Computed values

## cristobalite-like BPO$_{4}$
r2SCAN+rVV10 results
ρ: 2.85 g/cm^3
decomposition energy ΔE$_{d}$ (compound minus competing phases): -182 meV per atom
atomisation energy per atom: 6.06 eV per atom
observed: density 2.81 g/cm³

## InF$_{3}$ (indium fluoride) (Im$\bar{3}$), nonmagnetic calculation
PBE results
ρ: 4.19 g/cm^3
atomisation energy per atom: 3.94 eV per atom
observed: InF3 (R-3c): cohesive energy 4.31 eV per atom (heats of formation); InF3 (hexagonal, R-3c): density 4.39 g/cm³ (298 K)

## CuNa$_{2}$Cl$_{2}$F$_{2}$ (I4/mmm)
r2SCAN+rVV10 results
ρ: 3.22 g/cm^3
decomposition energy ΔE$_{d}$ (compound minus competing phases): 42 meV per atom
atomisation energy per atom: 3.55 eV per atom
N(E$_{F}$): 0.15 per eV per atom

## KNiCl$_{3}$ (potassium nickel chloride) (Imma)
r2SCAN+rVV10 results
ρ: 3.14 g/cm^3
decomposition energy ΔE$_{d}$ (compound minus competing phases): 29 meV per atom
atomisation energy per atom: 3.53 eV per atom

## Rb$_{2}$NaVO$_{4}$ (rubidium sodium vanadium oxide) (P2$_{1}$/m)
r2SCAN results
ρ: 3.65 g/cm^3
decomposition energy ΔE$_{d}$ (compound minus competing phases): -26 meV per atom
atomisation energy per atom: 4.70 eV per atom

## Cr(OH)$_{2}$F·H$_{2}$O (P2$_{1}$)
r2SCAN+U+rVV10 results
ρ: 2.78 g/cm^3

## Bi2Sn2Se2S3 (Pnma)
r2SCAN+rVV10 results
ρ: 6.11 g/cm^3
decomposition energy ΔE$_{d}$ (compound minus competing phases): 47 meV per atom
atomisation energy per atom: 3.39 eV per atom

## Ge$_{3}$Se$_{2}$Br$_{2}$ (P2$_{1}$)
r2SCAN+rVV10 results
ρ: 4.87 g/cm^3
decomposition energy ΔE$_{d}$ (compound minus competing phases): 52 meV per atom
atomisation energy per atom: 3.26 eV per atom

## BeCaSiO$_{4}$ (P2$_{1}$/c)
r2SCAN results
ρ: 3.13 g/cm^3
atomisation energy per atom: 6.29 eV per atom

## Cs$_{2}$KRhF$_{6}$ (cesium potassium rhodium fluoride) (Fm$\bar{3}$m)
r2SCAN results
ρ: 4.66 g/cm^3
decomposition energy ΔE$_{d}$ (compound minus competing phases): -43 meV per atom
atomisation energy per atom: 3.96 eV per atom
observed: density 4.59 g/cm³ (elpasolite, powder)

## VPO4·H2O (C2/c)
r2SCAN+U results
ρ: 3.11 g/cm^3
decomposition energy ΔE$_{d}$ (compound minus competing phases): -18 meV per atom

## PbThF6 (P31c)
r2SCAN+rVV10 results
ρ: 7.17 g/cm^3
atomisation energy per atom: 5.57 eV per atom

## FeS (iron sulfide) (I$\bar{4}$m2)
r2SCAN results
ρ: 3.87 g/cm^3
atomisation energy per atom: 4.31 eV per atom
observed: FeS (phase not stated): cohesive energy 792 kJ/mol (heats of formation); FeS (troilite, P-62c): density 4.84 g/cm³

## FeCrB$_{2}$O$_{6}$ (R$\bar{3}$)
r2SCAN+U results
ρ: 4.24 g/cm^3

## Sr2VN3 (C2/c)
r2SCAN results
ρ: 4.62 g/cm^3
decomposition energy ΔE$_{d}$ (compound minus competing phases): -206 meV per atom
atomisation energy per atom: 5.13 eV per atom

## V$_{2}$Ru$_{4}$GaAs (vanadium ruthenium gallium arsenide) (P4/mmm)
r2SCAN results
ρ: 10.05 g/cm^3
atomisation energy per atom: 5.44 eV per atom
N(E$_{F}$): 0.24 per eV per atom